TaGe2 [Pnma] (+1% uniaxial strain along [100]) was studied in HSE06, where its electronic density of states near the Fermi level (within about 0.4 eV) equals 0.362 states/eV per atom.
Within r²SCAN, Pd6Ag2Ge [P-62m] is found to have an electronic density of states near the Fermi level (within about 0.4 eV) of 0.466 states/eV per atom.
V_Ba^{0} in BaAg2Sn3 [P6/mmm] (36-atom cell) was studied in r²SCAN, where its electronic density of states near the Fermi level (within about 0.4 eV) equals 0.345 states/eV per atom.
Within r²SCAN, Ti3Ru4Ni2Al3 [P-3m1] (remark: doubtful: the average over energy may be far from the value at the Fermi level itself, and can even change the other way) is found to have an electronic density of states near the Fermi level (within about 0.4 eV) of 0.338 states/eV per atom.
NiCu5Al4 [P3m1] was studied in mTASK, where its electronic density of states near the Fermi level (within about 0.4 eV) equals 0.420 states/eV per atom.
Ta6S [P-1] was studied in r²SCAN+SOC, where its electronic density of states near the Fermi level (within about 0.4 eV) equals 0.586 states/eV per atom.
V_Sc^{0} (next to 1 Se, 2 Si and 3 Te) in Sc8Si3Te4Se [R-3m] (32-atom cell) was studied in PBEsol, where its electronic density of states near the Fermi level (within about 0.4 eV) equals 0.319 states/eV per atom.
Within PBEsol, V_Pd^{0} (next to 12 Pd) in FePd7 [Fm-3m] (32-atom cell) is found to have an electronic density of states near the Fermi level (within about 0.4 eV) of 1.249 states/eV per atom, an electron spin polarization in an energy window around E_F of -26.15 %, a net μ_spin per cell of 21.31 μ_B and a maximum spin magnetic moment on a single atom of 3.379 μ_B.
Nb2Ir3Pt3 [Fmmm] was studied in r²SCAN, where its electronic density of states near the Fermi level (within about 0.4 eV) equals 0.549 states/eV per atom, its maximum phonon frequency at Γ (simulation cell) equals 194.2 cm-1 and its mixing energy relative to NbIr3 and NbPt3 in the Pm-3m structure equals -3.009 meV atom⁻¹.
Within r²SCAN, Ti5Co6Cu [Immm] (-1.5% uniaxial strain along [001]) is found to have an electronic density of states near the Fermi level (within about 0.4 eV) of 0.794 states/eV per atom, an E_strained − E_unstrained of 0.947 meV atom⁻¹ and a uniaxial tensile stress (negative in compression) of -2.094 GPa.
Within r²SCAN, TiSi [Cmcm] is found to have an electronic density of states near the Fermi level (within about 0.4 eV) of 0.438 states/eV per atom and a maximum phonon frequency at Γ (simulation cell) of 463.5 cm-1.
MgIn2SiSn2 [Ibam] (on the lattice of MgIn2GaSn2) was studied in SOGGA11, where its electronic density of states near the Fermi level (within about 0.4 eV) equals 0.393 states/eV per atom.
Within r²SCAN, Ni_Al^{0} in Ni3Cu2Al [P-3] (36-atom cell) is found to have an electronic density of states near the Fermi level (within about 0.4 eV) of 0.713 states/eV per atom, an electron spin polarization in an energy window around E_F of -43.23 %, a net μ_spin per cell of 6.121 μ_B and a maximum spin magnetic moment on a single atom of 0.851 μ_B.
N_C in H-phase Ti2AlC (1 in 8) was studied in HSE06, where its electronic density of states near the Fermi level (within about 0.4 eV) equals 0.273 states/eV per atom.
MgAg4P2 [P42/mnm] was studied in TASK, where its electronic density of states near the Fermi level (within about 0.4 eV) equals 0.078 states/eV per atom.
Hf5ZrO6 [P-6] (+1.5% shear strain between [1-100] and [0001]) was studied in N12, where its electronic density of states near the Fermi level (within about 0.4 eV) equals 0.056 states/eV per atom, its E_strained − E_unstrained equals 1.272 meV atom⁻¹ and its shearing stress equals 2.241 GPa.